Formula & Symmetry & Method & Result \\
\hline
trigonal Cs$_3$RbOs$_2$O$_8$ & P$\bar{3}$m1 & DFT-r2SCAN & minimum osmium–oxygen bond distance d$_{min}$ 1.77 Å; minimum rubidium–oxygen bond distance d$_{min}$ 2.78 Å; minimum cesium–oxygen bond distance d$_{min}$ 2.88 Å \\
cubic CaPtBi & F$\bar{4}$3m & r2SCAN+rVV10 & minimum calcium–platinum bond distance d$_{min}$ 2.91 Å; minimum platinum–bismuth bond distance d$_{min}$ 2.91 Å \\